{"formula": "Zr2BC", "sg": "Cmcm", "xc": "r²SCAN", "unit cell volume [Å³]": 216.0, "number of atoms in the cell": 16}
{"formula": "AuSrSi3", "sg": "I4mm, #107", "xc": "r²SCAN+D3", "unit cell volume [Å³]": 190.6, "number of atoms in the cell": 10, "volume per atom [Å³]": 19.06}
{"formula": "InCu2ScO4", "sg": "P312, #149", "xc": "PBEsol", "unit cell volume [Å³]": 316.5, "number of formula units Z": 3}
{"formula": "Nb2TaNaN4", "sg": "Pmma, #51", "xc": "r²SCAN", "unit cell volume [Å³]": 169.9, "number of atoms in the cell": 16}
{"formula": "NiCe2SiI2", "sg": "P3m1, #156", "xc": "r²SCAN+rVV10", "unit cell volume (Z = 1) [Å³]": 174.6}
{"formula": "NaBrF6", "sg": "R-3m, #166", "xc": "SevenNet-l3i5 (machine-learned potential)", "unit cell volume (hexagonal axes) [Å³]": 381.1, "number of atoms in the cell": 24, "volume per atom [Å³]": 15.88}
{"formula": "ScK2Cl5", "sg": "P4/mmm, #123", "xc": "PET-OMat-S (machine-learned potential)", "unit cell volume (8 atoms) [Å³]": 260.9}
{"formula": "CrZr5N6", "sg": "C2/m, #12", "xc": "HSE06", "remark": "not the ground state", "unit cell volume [Å³]": 274.6, "number of formula units Z": 2, "volume per atom [Å³]": 11.44}
{"formula": "Sc2Ba3O5F2", "sg": "I4/mmm, #139", "xc": "LAK", "unit cell volume (24 atoms) [Å³]": 391.8, "volume per atom [Å³]": 16.33}
{"formula": "Mo2C", "sg": "Pbcn", "xc": "LAK", "unit cell volume [Å³]": 152.6, "number of formula units Z": 4}
{"formula": "ordered Ba2Sb0.75As0.25", "sg": "Amm2, #38", "xc": "PBEsol", "unit cell volume (24 atoms) [Å³]": 953.2}
{"formula": "AgAuRb2Se2", "sg": "C2/m, #12", "xc": "PET-OMAD-S (machine-learned potential)", "unit cell volume [Å³]": 423.5, "number of formula units Z": 2}